Calculated properties

thallium plutonium selenide Tl₅PuSe₄ (C2/m) by r²SCAN+rVV10 shifted to the HSE06 gap → computed excess of the optical onset over the energy gap 0.36 eV, optical absorption edge at 10 μm⁻¹ (direct transitions only) 2.25 eV, direct contribution to the absorption coefficient at 589 nm 4.7 per μm, limiting efficiency of a 0.5-micrometre-thick solar cell based on the direct absorption spectrum 17.1 %